We ran r²SCAN on F6GePd in P-31c, #163 and found that its largest spin moment within a sphere is 1.48 μB.

When Cl2Te2U in C2/m, #12 is calculated with r2SCAN+rVV10, the largest spin moment within a sphere is 2.13 μB.

We ran r²SCAN on NiRu in Pmmn, #59 and found that its largest spin moment within a sphere is 0.34 μB.

We ran r²SCAN on NiSc5Te2 in Pbam, #55 and found that its largest spin moment within a sphere is 0.48 μB and its best other order less best altermagnet is -3.6 meV per magnetic atom.

When FeZn3Zr4 in P4/mmm, #123 is calculated with r²SCAN, the largest spin moment within a sphere is 1.81 μB.

We ran r2SCAN+U on Ba3Cr2La2O15Ti3 in Cmmm, #65 and found that its largest spin moment within a sphere is 2.34 μB.

When K5CoPoO2 in P4/mmm is calculated with r2SCAN+rVV10, the largest spin moment within a sphere is 1.68 μB.

When KO2Pu in R-3m, #166 is calculated with r2SCAN+U, the largest spin moment within a sphere is 4.41 μB.